Simulation summary

1. Ti2SiN4 (#62): r²SCAN cell volume (28 atoms) 289.5 Å³
2. quartz-type BPO4: r²SCAN+rVV10 cell volume 169.7 Å³, number of atoms in the cell 18
3. Sc4GeSe2Te (#10): optPBE-vdW cell volume 178.3 Å³, number of formula units Z 1, volume per atom 22.28 Å³
4. Hf3Pd (Pm-3n): GGA-PBEsol cell volume 153.2 Å³, number of atoms in the cell 8
5. TaSbO4 (#2): r²SCAN cell volume (Z = 4) 332.4 Å³
6. HgZn3 (#166): r²SCAN+rVV10 cell volume (hexagonal axes) 200.3 Å³, number of formula units Z 3, volume per atom 16.69 Å³
7. alpha-quartz GeO2: GGA-PBE cell volume 126.3 Å³, number of formula units Z 3
8. CsInSe2 (I-4m2): DFT-LDA cell volume (Z = 2) 245.1 Å³